Simulation summary

CaW(PO4)2 (C2/m) by r²SCAN+U => spacing between the uppermost valence band and the next one of like spin 0.59 eV
film of MgSe(100) on Th3P4(100) by r²SCAN+rVV10 with HSE06 band edges => ΔEv (MgSe relative to Th3P4) -1.29 eV, ΔEc (MgSe relative to Th3P4) 0.70 eV
Rb2HgSe (No. 225) by PET-MAD-S 1.6 (machine-learned potential) (remark: without LO-TO splitting) => maximum zone-center phonon frequency (no LO-TO splitting) 86 cm-1
Cmce Ba5Sb4(201) on P21/c La2SiO5(010) by r²SCAN+rVV10 => work of separation 1.04 J m-2, shortest interatomic distance across the interface 2.57 Å, interfacial dipole -0.333 eV
Zr2InAl(1 1 0) slab (No. 47), film 7.5 angstroms in thickness by PBEsol => calculated electronic band gap 0.00 eV
Sn2HfGeN4 (No. 8), ε_[010] = +2%, uniaxial by PBEsol => strain energy per atom 3.127 meV atom⁻¹, stress along the uniaxial loading direction (positive for tension) 3.277 GPa
Nb2Ta2CN3 (No. 6) by optB88-vdW => electronic DOS in a window of about ±0.2 eV centered on the Fermi energy 0.408 states/eV per atom
Hg3O2Cl2 (No. 14) by r²SCAN + SOC (remark: The undoped crystal's own electrons and holes change the coefficient by 10 μV/K or more up to 10¹⁹ per cm³ at 600 K and up to 10²⁰ at 900 K, and the second set's often at heavier doping and lower temperature too. Those values, of which some even have their sign reversed, hang on the gap, and on giving electrons and holes the same relaxation time. r2SCAN usually makes a gap too narrow. HSE06 gives these bands a gap of 1.29 eV) => intrinsic S(300 K) along the σ_max axis -772 uV/K, intrinsic S(600 K) along the σ_max axis -405 uV/K, intrinsic S(900 K) along the σ_max axis -283 uV/K, intrinsic S at T = 300 K along the principal axis with the second-largest σ -635 uV/K, intrinsic S at T = 600 K along the principal axis with the second-largest σ -338 uV/K, intrinsic S at T = 900 K along the principal axis with the second-largest σ -241 uV/K
K2PbCu(NO2)6 (No. 69) by r²SCAN => rms atomic displacement of potassium per Cartesian direction at 298 K 0.217 Å, rms atomic displacement of lead per Cartesian direction at 298 K 0.113 Å, rms atomic displacement of copper per Cartesian direction at 298 K 0.116 Å, rms atomic displacement of nitrogen per Cartesian direction at 298 K 0.136 Å, rms atomic displacement of oxygen per Cartesian direction at 298 K 0.171 Å
AgCu (P4/nmm) by r²SCAN => minimum optical phonon frequency ω_min at the Γ point (imaginary modes negative) 87.85 cm-1
α-UO3 (No. 164) by r²SCAN+rVV10 => ΔEf -3.20 eV atom⁻¹; vs expt.: UO3 (phase not stated): formation enthalpy = -1230.7 kJ/mol, or -3.1888 eV/atom (298 K)
AgPtAsS2 (No. 36), hole transport by HSE06 + SOC => absolute Seebeck coefficient S(T = 900 K) at doping level N = 1e+18 cm⁻³ 74 uV/K, absolute Seebeck coefficient S(T = 900 K) at doping level N = 1e+19 cm⁻³ 371 uV/K, absolute Seebeck coefficient S(T = 900 K) at doping level N = 1e+20 cm⁻³ 212 uV/K, absolute Seebeck coefficient S(T = 900 K) at doping level N = 1e+21 cm⁻³ 104 uV/K
Mg4IrPdGe2 (P-6m2) by HSE06 => calculated electronic band gap 0.00 eV
KCe(CO3)(PO4) (P21) by r²SCAN => average partial charge on potassium by Bader partitioning 0.90 e, average partial charge on cerium by Bader partitioning 2.51 e, average partial charge on carbon by Bader partitioning 2.35 e, average partial charge on phosphorus by Bader partitioning 3.88 e, average partial charge on oxygen by Bader partitioning -1.38 e
Au3SnP7 (No. 11) by r²SCAN => ΔEf -0.14 eV atom⁻¹
La6RhTe2 (No. 189) by PBEsol => electronic DOS in a window of about ±0.4 eV centered on the Fermi energy 0.974 states/eV per atom